Calculated properties

Ba2MnV2O8(OH) (P21/m); r2SCAN+U; shear modulus 37.9 GPa; Young's modulus 98.1 GPa; Poisson ratio 0.29; density 4.66 g/cm³; hydrostatic bulk modulus 78.0 GPa; universal anisotropy index 0.39
Mg2Al4Si5O18 (Cccm), Mg on Al's site, site 8k at 0.25 0.25 0.25; r2SCAN with HSE06 band edges (remark: further charges may be stable); emission width at 300 K (electron capture at charge 0) 0.85 eV